Simulation summary

Q: What does r2SCAN+rVV10 give for monoclinic Cs3TiS3 in P21/c?
A: The Cs 5p electron count per atom (filled states) is 6.0, the centre of gravity of the occupied Cs 5p states with respect to the top of the valence band is -10.22 eV, the Ti 3d electron count per atom (filled states) is 2.8, the centre of gravity of the occupied Ti 3d states with respect to the top of the valence band is -2.73 eV, the S 3p electron count per atom (filled states) is 5.1 and the centre of gravity of the occupied S 3p states with respect to the top of the valence band is -3.43 eV.